formula & symmetry & system & functional & remark & result \\
\hline
orthorhombic MnNiGe & - & - & DFT-r2SCAN & - & partial DOS of Mn 3d states at E_F per eV and Mn atom 0.50; partial DOS of Ni 3d states at E_F per eV and Ni atom 0.43; partial DOS of Ge 4s states at E_F per eV and Ge atom 0.036; partial DOS of Ge 4p states at E_F per eV and Ge atom 0.29 \\
ScInS3 & Cmc2_1 & In-site Mg & DFT-HSE06 & - & (+1/−1) CTL above the VBM 0.32 eV; (+1/−1) CTL below the CBM 2.36 eV \\
MnCO3 & P2/c & spins parallel & DFT (LDA) & - & theoretical band gap E_g 1.29 eV \\
GaAs/In0.4375Ga0.5625As0.25P0.75 on GaAs(001) & - & - & HSE06+SOC & - & band offset CBM(In0.4375Ga0.5625As0.25P0.75) − CBM(GaAs) 0.0539 eV; band offset VBM(GaAs) − VBM(In0.4375Ga0.5625As0.25P0.75) 0.290 eV; theoretical band gap of GaAs 1.30 eV; theoretical band gap of In0.4375Ga0.5625As0.25P0.75 1.65 eV \\
C6H8O4 & P-1 & - & r2SCAN+rVV10 & - & bulk modulus 16 GPa \\
TaPt3 on InGaAs2(110) & - & - & r2SCAN with HSE06 band edges & this method failed its lab check & n-type SBH 0.01 eV; p-type SBH 0.51 eV \\
monolayer SnS stacked on monolayer CdI2 & - & - & r2SCAN+rVV10 with HSE06 band edges & this method failed a lab check: barrier for holes & band offset VBM(CdI2) − VBM(SnS) -1.603 eV \\
Fe2GaC & C2/m & - & PET-OMat-S (machine-learned potential) & not the ground state & Hill-averaged shear modulus G_H 57.39 GPa; polycrystalline Young's modulus (Hill) 153.4 GPa; VRH Poisson's ratio 0.337; aggregate compressional wave velocity V_P 5.583 km/s; speed of sound (shear waves, polycrystal) 2.771 km/s; Θ_D (elastic) 419.6 K \\